DFT results

According to r²SCAN shifted to the HSE06 gap, ZnLiPS4 in #82 has a real part of the refractive index at 589 nm with the electric field perpendicular to c of 2.26 and a n (E ∥ c, λ = 589 nm) of 2.19.

According to r²SCAN+U shifted to the HSE06 gap, IrMnBaO6 in #149 has a real part of the refractive index at 589 nm with the electric field perpendicular to c of 2.72 and a n (E ∥ c, λ = 589 nm) of 2.32.

At the r²SCAN shifted to the HSE06 gap level, Os4Sr11O24 in #15 shows a refractive index n at 3° from [100] (λ = 589 nm) of 2.09, a nb(589 nm) of 2.29 and a refractive index at 589 nm nearly normal to the ab plane of 2.37.

At the r²SCAN shifted to the HSE06 gap with spin–orbit coupling level, AcLa2Rb3Te6 in #12 shows a refractive index along c* at a wavelength of 589 nm of 2.49, a nb(589 nm) of 2.73 and an index of refraction along a at a wavelength of 589 nm of 2.73.

At the r²SCAN+U shifted to the HSE06 gap level, WMn2Ca3O9 in #14 shows a nb(589 nm) of 2.29, a refractive index n at 5° from [100] (λ = 589 nm) of 2.80 and a refractive index at 589 nm nearly normal to the ab plane of 3.08.

At the r²SCAN+rVV10 shifted to the HSE06 gap level, AlRhCl6 in C2 shows a refractive index along c* at a wavelength of 589 nm of 2.00, an index of refraction along a at a wavelength of 589 nm of 2.12 and a nb(589 nm) of 2.12.

At the r²SCAN shifted to the HSE06 gap level, RbCrPuO6 in P21 shows a refractive index n at 33° from [100] (λ = 589 nm) of 1.75, a nb(589 nm) of 1.93 and a n(589 nm) at 42° from c of 1.98.

At the r²SCAN+rVV10 shifted to the HSE06 gap level, C11H13CrNO5S in #2 shows a n(589 nm) at 53° from c of 1.89, a n(589 nm) at 43° from c of 1.96 and a refractive index at 589 nm in a direction 38° from the b axis of 2.19.

According to r²SCAN shifted to the HSE06 gap, CuO in I4/m has a real part of the refractive index at 589 nm with the electric field perpendicular to c of 2.45 and a n (E ∥ c, λ = 589 nm) of 3.29. Experiment gives CuO (C2/c) a refractive index of 2.63 (at 589 nm, 298 K). Experiment gives CuO (tenorite, C2/c) a refractive index of 2.63 (at 589 nm).

According to r²SCAN shifted to the HSE06 gap, CrCsO3F in #9 has a n(589 nm) at 59° from c of 1.72, a nb(589 nm) of 1.83 and a refractive index n at 31° from [100] (λ = 589 nm) of 1.91.

At the r²SCAN+rVV10 shifted to the HSE06 gap level, ErDyCl6 in #5 shows a refractive index along c* at a wavelength of 589 nm of 1.74, an index of refraction along a at a wavelength of 589 nm of 1.77 and a nb(589 nm) of 1.77.

At the r²SCAN shifted to the HSE06 gap level, LuBiB2O6 in #148 shows a real part of the refractive index at 589 nm with the electric field perpendicular to c of 2.02 and a n (E ∥ c, λ = 589 nm) of 1.94.